First-principles data

At the r2SCAN+rVV10 level, Bi3Te2Se2 (C2/m) shows a calculated band gap including spin-orbit coupling of 0.00 eV.

According to DFT (r2SCAN), Cu2ZnMnS4 (I-42m) (for T = 300 K) (remark: metallic, and in good metals electrons carry most of the heat; the lattice part leaves out scattering by electrons, so may be too high) has a lattice thermal conductivity along the a axis of 11 W/mK, a b-axis lattice thermal conductivity of 11 W/mK and a κ_lat (c axis) of 12 W/mK.

At the r2SCAN+rVV10 with HSE06 band edges level, interstitial Te in BaAl2Te4 (P4/nbm) shows a zero-phonon energy for hole capture at a centre of charge +1 of 1.22 eV, a relaxation energy for hole capture in charge state +1 of 0.48 eV, a mean phonon energy ħω for hole capture at q = +1 of 17 meV, a lower bound on the Huang–Rhys factor S for hole capture in charge state +1 of 28.1, a classical hole capture barrier from the configuration coordinate diagram (initial charge +1) of 0.28 eV and an emission maximum assuming radiative hole capture by a center of charge +1 of 0.74 eV.

According to DFT (r2SCAN), Au3O2(CO3)2 (P2_1/c) has a calculated min. direct gap of 0.29 eV and a calculated band gap including spin-orbit coupling of 0.24 eV.

According to DFT (r2SCAN), TiTa(PO4)3 (R3c) has a maximum thickness-shear-mode (TSM) coupling coefficient k² of 0.1 %, a largest thin-film piezoelectric coefficient e31,f of 0.06 C/m2 and a maximum energy harvesting figure of merit of 0.03 GPa.

According to r2SCAN+rVV10, silver tetrachloroaluminate (I-4) has a mean Ag Bader volume of 23.5 Å^3, a mean Al Bader volume of 4.5 Å^3 and a mean Cl Bader volume of 32.8 Å^3.

At the DFT (r2SCAN) level, half-Heusler ZrNiGe (F-43m) (for T = 600 K) shows a phonon frequency below which 50% of the heat is carried for a grain size of 100 nm of 131 cm^-1 and a phonon frequency below which 90% of the heat is carried for a grain size of 100 nm of 207 cm^-1.

According to DFT (r2SCAN), Fe6ZnGe6 (P6/mmm) has a DOS at the Fermi level of 0.35 per eV per atom.

At the DFT (r2SCAN) level, MnNiAs4 (P2/m) shows a V/N of 17.2 A^3/atom.

At the r2SCAN+U level, LiFe3Hf2V2O12 (R3) shows an enthalpy of formation of -2.53 eV atom⁻¹.

According to r2SCAN + spin-orbit coupling, holes in CuGa5S8 (P-42m) has a thermoelectric power at 300 K and a carrier density of 1e+18 cm⁻³ of 686 uV/K, a thermoelectric power at 300 K and a carrier density of 1e+19 cm⁻³ of 488 uV/K, a thermoelectric power at 300 K and a carrier density of 1e+20 cm⁻³ of 293 uV/K and a thermoelectric power at 300 K and a carrier density of 1e+21 cm⁻³ of 111 uV/K.

At the DFT (r2SCAN) level, RhInGe (P-62m) shows a real part of the dielectric function at 633 nm of -6.7 and an imaginary dielectric function ε2(633 nm) of 17.

According to HSE06 + spin-orbit coupling, Ca5Al2P6 (Pbam) has an undoped conductivity σ along lattice vector a divided by scattering time τ at 600 K of 2.2e-05 ×10¹⁸ per Ω m s, an undoped conductivity σ along lattice vector a divided by scattering time τ at 900 K of 0.0013 ×10¹⁸ per Ω m s, a σb/τ (undoped, 600 K) of 6.4e-05 ×10¹⁸ per Ω m s, a σb/τ (undoped, 900 K) of 0.0042 ×10¹⁸ per Ω m s, a relaxation-time-normalized electrical conductivity of the undoped crystal parallel to the c axis at 600 K of 0.00026 ×10¹⁸ per Ω m s and a relaxation-time-normalized electrical conductivity of the undoped crystal parallel to the c axis at 900 K of 0.019 ×10¹⁸ per Ω m s.

According to r2SCAN shifted to the HSE06 gap, Y3SbO3 (C2/m) has a calculated E_onset − Eg of 0.70 eV, an energy at which direct absorption first reaches 10 per micrometre of 1.82 eV, a direct optical absorption coefficient α at λ = 589 nm of 13 per μm and an ideal solar cell efficiency η (thickness L = 0.5 μm, direct absorption) of 15.0 %.

At the HSE06 + spin-orbit coupling level, electrons in post-aragonite SrCO3 (Pmmn) shows a thermoelectric power at 300 K and a carrier density of 1e+18 cm⁻³ of -770 uV/K, a thermoelectric power at 300 K and a carrier density of 1e+19 cm⁻³ of -572 uV/K, a thermoelectric power at 300 K and a carrier density of 1e+20 cm⁻³ of -376 uV/K and a thermoelectric power at 300 K and a carrier density of 1e+21 cm⁻³ of -189 uV/K.

At the DFT (r2SCAN) level, Ba3Ca4Au4 (Immm) shows a Vzz(Ca) of 0.64 ×10²¹ V/m², an EFG asymmetry parameter η at the Ca site of 0.79, a magnitude of the Ca quadrupole coupling constant of 0.629 MHz and a max. NQR freq. (Ca) of 0.126 MHz.

According to r2SCAN+rVV10, Sb-121 Mossbauer data on Rb2ZnSbH (P2_1/m) has an isomer shift at Sb nuclei (InSb standard) of 1.06 mm/s, a Sb quadrupole interaction eQV_zz of -5.10 mm/s, a Vzz(Sb) of 11.6 ×10²¹ V/m² and an EFG asymmetry parameter η at the Sb site of 0.35.

At the DFT (r2SCAN) level, Na2TlCl5 (I4mm) (remark: doubtful: two programs disagree under PBEsol) shows a V/N of 39.7 A^3/atom.

According to DFT (r2SCAN), Rh(BF4)F2 (P2_1/c) has a mass density of 4.06 g/cc, an energy relative to competing phases of 36 meV/atom and an energy of cohesion of 4.48 eV atom⁻¹.

At the DFT (r2SCAN) level, Sr2EuSbO6 (P21/c) shows a Sb–O nearest-neighbor distance of 1.99 Å, a Eu–O nearest-neighbor distance of 2.28 Å and a Sr–O nearest-neighbor distance of 2.53 Å.

According to r2SCAN+rVV10, Ba2Sc2Sb2S (I4/mmm) has a real part of the dielectric function at 633 nm of 7.5 and an imaginary dielectric function ε2(633 nm) of 8.3.

At the r2SCAN+U level, Zn3Mn2Ta4O16 (P1) shows an energy above hull (E_hull) of 53 meV/atom, a mass density of 7.41 g/cc and a ΔEf with SOC of -2.579 eV atom⁻¹.

According to r2SCAN+U, Co5RhO8 (R-3m) has a square root of the per-axis mean-square displacement (MSD) of Co at 0 K of 0.035 Å, a square root of the per-axis mean-square displacement (MSD) of Rh at 0 K of 0.028 Å and a square root of the per-axis mean-square displacement (MSD) of O at 0 K of 0.048 Å.

At the DFT (r2SCAN) level, GdCuAl3 (I4mm) shows a Gd 5d PDOS at EF (states/eV/Gd atom) of 0.45, a Gd 4f PDOS at EF (states/eV/Gd atom) of 0.028, a Cu 3d PDOS at EF (states/eV/Cu atom) of 0.052 and an Al 3p PDOS at EF (states/eV/Al atom) of 0.17.

According to the study of a defect (r2SCAN+rVV10, against HSE06's band edges), the Pb_Bi defect in Bi2Cd3I12 (P-31m) has a defect formation energy for a midgap Fermi level, minimized over the allowed atomic chemical potentials of 0.55 eV.

At the r2SCAN+rVV10 level, SrAuScTe3 (Pnma) shows an occupation n_5d per Au atom of 9.8, a mean energy of the filled gold 5d states measured from the valence band edge of -4.49 eV, an occupation n_3d per Sc atom of 1.7, a mean energy of the filled scandium 3d states measured from the valence band edge of -2.67 eV, an occupation n_5s per Te atom of 1.8 and a mean energy of the filled tellurium 5s states measured from the valence band edge of -11.39 eV.

At the r2SCAN with HSE06 band edges level, the Va_Mg defect in magnesium chromate(VI) (Cmcm) (remark: further charges may be stable) shows a no. of unpaired electrons for defect charge +2 of 0.00, a no. of unpaired electrons for defect charge +1 of 1, a no. of unpaired electrons for defect charge -1 of 1 and a no. of unpaired electrons for defect charge -2 of 0.00.

At the DFT (r2SCAN) level, Hf4Cu2AsP (Pm) shows an enthalpy of formation of -0.78 eV atom⁻¹.

According to DFT (r2SCAN), hafnium dioxide (C2/m) has an electron effective mass along the b axis of 1.4 m_e, an electron effective mass at 6° from the normal to the bc plane of 2.3 m_e and an electron effective mass along a direction 6° from [001] of 6.1 m_e.

According to optPBE-vdW, CaAs2O6 (C2/m) has a bulk modulus K of 42 GPa.

At the DFT (r2SCAN) level, Na3Sc3RhO8 (R-3m) shows a Rh–O nearest-neighbor distance of 2.03 Å, a Sc–O nearest-neighbor distance of 2.10 Å and a Na–O nearest-neighbor distance of 2.41 Å.

At the r2SCAN+rVV10 level, SrTe3S6 (Cmc2_1) shows an electron DOS effective mass of 1.0 m_e, an effective conduction band density of states (300 K) of 2.6e+19 cm⁻³, an energy distance from the lowest conduction band to the next of 0.15 eV, a hole effective mass of 0.72 m_e, a density-of-states mass md* for holes of 1.2 m_e and an effective density of states in the valence band at 300 K of 3.3e+19 cm⁻³.